formula & space group & functional & result \\
\hline
ZnO & P6$_3$mc, #186 & r2SCAN meta-GGA & zinc phonon band centre 185 cm^-1; oxygen phonon band centre 452 cm^-1 \\
BaCaMgAsP & Cmc2$_1$, #36 & r²SCAN+rVV10 & barium phonon band centre 82 cm^-1; calcium phonon band centre 177 cm^-1; magnesium phonon band centre 243 cm^-1; arsenic phonon band centre 140 cm^-1; phosphorus phonon band centre 216 cm^-1 \\
La$_3$CrWO$_6$S$_3$ & P6$_3$/m, #176 & r2SCAN meta-GGA & lanthanum phonon band centre 122 cm^-1; chromium phonon band centre 240 cm^-1; tungsten phonon band centre 197 cm^-1; oxygen phonon band centre 429 cm^-1; sulfur phonon band centre 251 cm^-1 \\
HoPS$_4$ & I4$_1$/acd, #142 & r2SCAN meta-GGA & holmium phonon band centre 91 cm^-1; phosphorus phonon band centre 422 cm^-1; sulfur phonon band centre 248 cm^-1 \\
CuGaCr$_4$Se$_8$ & F-43m, #216 & r2SCAN meta-GGA & copper phonon band centre 125 cm^-1; gallium phonon band centre 169 cm^-1; chromium phonon band centre 226 cm^-1; selenium phonon band centre 163 cm^-1 \\
Y$_3$ScS$_6$ & P2$_1$/m, #11 & r2SCAN meta-GGA & yttrium phonon band centre 145 cm^-1; scandium phonon band centre 203 cm^-1; sulfur phonon band centre 235 cm^-1 \\
Lu$_6$RuO$_{12}$ & R-3, #148 & r2SCAN meta-GGA & lutetium phonon band centre 130 cm^-1; ruthenium phonon band centre 259 cm^-1; oxygen phonon band centre 413 cm^-1 \\
Li2GeF6 & P42/mnm & r2SCAN meta-GGA & lithium phonon band centre 340 cm^-1; germanium phonon band centre 313 cm^-1; fluorine phonon band centre 338 cm^-1 \\
CuP2O6 & C2/c & r2SCAN meta-GGA & copper phonon band centre 204 cm^-1; phosphorus phonon band centre 639 cm^-1; oxygen phonon band centre 533 cm^-1 \\
HfZrTiPd$_4$As$_4$ & Pm, #6 & r2SCAN meta-GGA & average phonon frequency 156 cm^-1; Debye temp. (from avg. phonon frequency) 299 K; largest gap in the phonon spectrum 16 cm^-1; zero-point vibrational energy 29.0 meV/atom; mass-specific isochoric heat capacity at 298 K 0.249 J/(g K) \\
TlMnCl$_3$ & Pnma, #62 & r²SCAN+U+rVV10 & thallium phonon band centre 43 cm^-1; manganese phonon band centre 148 cm^-1; chlorine phonon band centre 157 cm^-1 \\
LiHoP$_4$O$_{12}$ & C2/c, #15 & r2SCAN meta-GGA & lithium phonon band centre 389 cm^-1; holmium phonon band centre 127 cm^-1; phosphorus phonon band centre 646 cm^-1; oxygen phonon band centre 538 cm^-1 \\
Dy2Ti2O7 & Fd-3m & r2SCAN meta-GGA & dysprosium phonon band centre 109 cm^-1; titanium phonon band centre 276 cm^-1; oxygen phonon band centre 424 cm^-1 \\
In$_2$GaF$_5$ & C2/c, #15 & r²SCAN+rVV10 & indium phonon band centre 71 cm^-1; gallium phonon band centre 252 cm^-1; fluorine phonon band centre 273 cm^-1 \\
VP2O7 & C2/c & r²SCAN+U & vanadium phonon band centre 345 cm^-1; phosphorus phonon band centre 649 cm^-1; oxygen phonon band centre 530 cm^-1 \\
Gd$_3$Au$_3$Bi$_4$ & I-43d, #220 & r²SCAN+rVV10 & gadolinium phonon band centre 87 cm^-1; gold phonon band centre 85 cm^-1; bismuth phonon band centre 89 cm^-1 \\
Mg$_3$HgSe$_4$ & P-43m, #215 & r²SCAN+rVV10 & magnesium phonon band centre 249 cm^-1; mercury phonon band centre 60 cm^-1; selenium phonon band centre 138 cm^-1 \\
TiCoRuAl & F-43m & r2SCAN meta-GGA & titanium phonon band centre 268 cm^-1; cobalt phonon band centre 220 cm^-1; ruthenium phonon band centre 204 cm^-1; aluminum phonon band centre 326 cm^-1 \\
NASICON Ti$_2$(PO$_4$)$_3$ & - & r2SCAN meta-GGA & titanium phonon band centre 252 cm^-1; phosphorus phonon band centre 585 cm^-1; oxygen phonon band centre 482 cm^-1 \\
Gd$_2$CuO$_4$ & Cmce, #64 & r2SCAN meta-GGA & gadolinium phonon band centre 139 cm^-1; copper phonon band centre 212 cm^-1; oxygen phonon band centre 392 cm^-1 \\
monoclinic BiCrO$_3$ & - & r²SCAN+U & bismuth phonon band centre 101 cm^-1; chromium phonon band centre 312 cm^-1; oxygen phonon band centre 408 cm^-1 \\
BaSrTe$_4$ & P4/nbm, #125 & r²SCAN+rVV10 & barium phonon band centre 84 cm^-1; strontium phonon band centre 103 cm^-1; tellurium phonon band centre 90 cm^-1 \\
NaFeF$_3$ & Cmcm, #63 & r²SCAN+U & sodium phonon band centre 178 cm^-1; iron phonon band centre 217 cm^-1; fluorine phonon band centre 264 cm^-1 \\
Th$_3$Sb$_4$ & I-43d, #220 & r²SCAN+rVV10 & average phonon frequency 106 cm^-1; Debye temp. (from avg. phonon frequency) 202 K; largest gap in the phonon spectrum 10 cm^-1; zero-point vibrational energy 19.6 meV/atom; mass-specific isochoric heat capacity at 298 K 0.144 J/(g K) \\
K$_2$AlF$_5$ & P4/mmm, #123 & r2SCAN meta-GGA & potassium phonon band centre 121 cm^-1; aluminum phonon band centre 470 cm^-1; fluorine phonon band centre 301 cm^-1 \\
CsCuO$_2$ & Cmcm, #63 & r2SCAN meta-GGA & cesium phonon band centre 63 cm^-1; copper phonon band centre 280 cm^-1; oxygen phonon band centre 417 cm^-1 \\
Sr$_2$PrSbO$_6$ & P2$_1$/c, #14 & r2SCAN meta-GGA & strontium phonon band centre 129 cm^-1; praseodymium phonon band centre 152 cm^-1; antimony phonon band centre 242 cm^-1; oxygen phonon band centre 389 cm^-1 \\
Rb3VO(CO3)(O2)2 & Cm & r2SCAN meta-GGA & rubidium phonon band centre 81 cm^-1; vanadium phonon band centre 396 cm^-1; carbon phonon band centre 996 cm^-1; oxygen phonon band centre 446 cm^-1 \\
Sr10FeRu4O20 & I4/m & r²SCAN+U & strontium phonon band centre 134 cm^-1; iron phonon band centre 257 cm^-1; ruthenium phonon band centre 262 cm^-1; oxygen phonon band centre 366 cm^-1 \\
Ba$_2$Ag(BO$_3$)$_2$ & C2/m, #12 & r2SCAN meta-GGA & silver phonon band centre 148 cm^-1; barium phonon band centre 100 cm^-1; boron phonon band centre 868 cm^-1; oxygen phonon band centre 439 cm^-1 \\
half-Heusler HfRhBi & - & r2SCAN meta-GGA & hafnium phonon band centre 120 cm^-1; rhodium phonon band centre 165 cm^-1; bismuth phonon band centre 114 cm^-1 \\
Sc$_2$GeBr$_2$ & R-3m, #166 & r²SCAN+rVV10 & scandium phonon band centre 200 cm^-1; germanium phonon band centre 175 cm^-1; bromine phonon band centre 112 cm^-1 \\